tetragonal perovskite O₃RuSr [I4/mcm, tetragonal] by MACE-MPA-0 (machine-learned potential) → cell volume 251.0 Å³, number of formula units Z 4, volume per atom 12.55 Å³
Al₂BaSi₂ [I4/mmm, tetragonal] by r2SCAN meta-GGA → cell volume 223.2 Å³, number of atoms in the cell 10, volume per atom 22.32 Å³
MoTa₂ [Cmcm, orthorhombic] by MACE-MPA-0 (machine-learned potential) → cell volume (12 atoms) 207.0 Å³, volume per atom 17.25 Å³
Al₅N₆Y [P3̄m1, trigonal] by DFT-LDA → cell volume (Z = 1) 108.1 Å³
LaO₄Ta [P2/c, monoclinic] by r²SCAN0 → cell volume (12 atoms) 163.7 Å³
Dy₄RuTe [Pnma, orthorhombic] by r2SCAN meta-GGA → cell volume (24 atoms) 625.2 Å³
CdPbSn₂Te₄ [Pmmm, orthorhombic] by optB88-vdW → cell volume (8 atoms) 258.8 Å³
rock-salt MgO by BEEF-vdW → cell volume 78.08 Å³, number of formula units Z 4
Y3WO7 [Cmcm] by r²SCAN+U → cell volume 574.6 Å³, number of atoms in the cell 44, volume per atom 13.06 Å³
MgPd5Au6 [Immm] by r2SCAN meta-GGA → cell volume (Z = 2) 390.2 Å³, volume per atom 16.26 Å³
MgO₂Zn [R3̄m, rhombohedral] by PBEsol+D3 → cell volume (hexagonal axes) 112.7 Å³, number of atoms in the cell 12
inverse perovskite OSnSr₃ by HSE12s → cell volume 136.1 Å³, number of atoms in the cell 5, volume per atom 27.23 Å³
Co4Sb5As3 [P1] by r2SCAN meta-GGA → cell volume 219.7 Å³, number of formula units Z 1, volume per atom 18.31 Å³
HgTl [Pm-3m] by DFT (PBEsol) → cell volume (2 atoms) 52.64 Å³
ZrTi2Te4 [C2/m] by PET-MAD-S 1.6 (machine-learned potential) → cell volume 364.8 Å³, number of atoms in the cell 14, volume per atom 26.06 Å³
BaCuFS [P4/nmm, tetragonal] by DFT (PBEsol) → cell volume 145.9 Å³, number of atoms in the cell 8